formula & symmetry & case & theory & remark & result \\
\hline
IrSbAs & P21/c & interstitial H & r²SCAN with HSE06 band edges & - & charge-state transition level (+1/-1) referenced to the VBM 1.11 eV; charge-state transition level (+1/-1) under the CBM 0.16 eV \\
Mg3HgS4 & #31 & point defect Li_Hg & r²SCAN with HSE06 band edges & - & charge-state transition level (0/-1) referenced to the VBM 0.96 eV; charge-state transition level (0/-1) under the CBM 2.27 eV \\
germanium-oxygen glass (33.3 at.% Ge and 66.7 at.% O) & - & point defect Al_Ge, mean over sites & r2SCAN & the same calculation in HSE06 failed its lab check; a learned potential made the glass & charge-state transition level (0/-1) referenced to the VBM 0.84 eV \\
t-ZrO2 & - & vanadium-on-Zr substitution & HSE06 & - & charge-state transition level (+1/0) referenced to the VBM 2.41 eV; charge-state transition level (+1/0) under the CBM 3.31 eV; charge-state transition level (0/-1) referenced to the VBM 2.71 eV; charge-state transition level (0/-1) under the CBM 3.00 eV; charge-state transition level (-1/-2) referenced to the VBM 4.89 eV; charge-state transition level (-1/-2) under the CBM 0.83 eV \\
CaV2O6 & #12 & point defect N_O, site 4i at 0.25 0 0.4 & HSE06 & further charges may be stable & charge-state transition level (+3/+2) referenced to the VBM 1.25 eV; charge-state transition level (+3/+2) under the CBM 3.26 eV; charge-state transition level (+2/+1) referenced to the VBM 1.46 eV; charge-state transition level (+2/+1) under the CBM 3.05 eV; charge-state transition level (+1/0) referenced to the VBM 1.52 eV; charge-state transition level (+1/0) under the CBM 2.99 eV \\
MoTe2 & P-6m2 & F on Te's site, site 2h at 1/3 2/3 0.08 & DD-RSH-CAM & - & charge-state transition level (+1/0) referenced to the VBM 0.46 eV; charge-state transition level (+1/0) under the CBM 0.78 eV \\
baddeleyite-type HfO2 & - & (In_Hf + Lu_Hf) complex & r2SCAN & the host may rearrange around In_Hf–Lu_Hf(0) & charge-state transition level (0/-2) referenced to the VBM 0.42 eV \\
zinc-blende GaAs & F-43m & Cu on Ga's site next to Ga on As's site & r2SCAN & Cu_Ga–Ga_As(+2) can rearrange into a lower defect; Cu_Ga–Ga_As can rearrange into a lower defect & charge-state transition level (+2/0) referenced to the VBM 0.12 eV \\
ICl3 & #14 & point defect O_Cl, site 4e at 0.25 0.75 0.3 & r²SCAN+rVV10 with HSE06 band edges & - & charge-state transition level (0/-1) referenced to the VBM 1.57 eV; charge-state transition level (0/-1) under the CBM 1.31 eV \\
Ti2SnO6 & P-31m & O vacancy & DD-RSH-CAM & further charges may be stable & charge-state transition level (+2/0) referenced to the VBM 3.33 eV; charge-state transition level (+2/0) under the CBM 1.04 eV \\
Cu2ZnSnSe3S & #1 & point defect Mn_Sn & HSE06 & - & charge-state transition level (-1/-2) referenced to the VBM 0.60 eV; charge-state transition level (-1/-2) under the CBM 0.31 eV \\
Sr3W2O9 & C2/c & interstitial Sr & DD-RSH-CAM & further charges may be stable & charge-state transition level (+2/+1) referenced to the VBM 4.30 eV; charge-state transition level (+2/+1) under the CBM 1.15 eV; charge-state transition level (+1/0) referenced to the VBM 4.51 eV; charge-state transition level (+1/0) under the CBM 0.95 eV \\
InSbO4 & #14 & point defect In_i & HSE06 & further charges may be stable & charge-state transition level (+3/+2) referenced to the VBM 2.53 eV; charge-state transition level (+3/+2) under the CBM 0.21 eV; charge-state transition level (+2/+1) referenced to the VBM 2.64 eV; charge-state transition level (+2/+1) under the CBM 0.10 eV; charge-state transition level (+1/0) referenced to the VBM 2.71 eV; charge-state transition level (+1/0) under the CBM 0.02 eV \\
Ba2SrWO6 & #148 & point defect Va_O & DD-RSH-CAM & further charges may be stable & charge-state transition level (+2/+1) referenced to the VBM 4.63 eV; charge-state transition level (+2/+1) under the CBM 1.12 eV; charge-state transition level (+1/0) referenced to the VBM 5.12 eV \\
LaInGeS4 & #4 & point defect Sb_Ge & HSE06 & - & charge-state transition level (+1/-1) referenced to the VBM 0.82 eV; charge-state transition level (+1/-1) under the CBM 1.35 eV \\
InGaZnO4 & P2/m & Mg on Zn's site next to interstitial F, an ordered alloy & PBE0 & Mg_Zn–F_i can rearrange into a lower defect & charge-state transition level (0/-1) referenced to the VBM 1.28 eV \\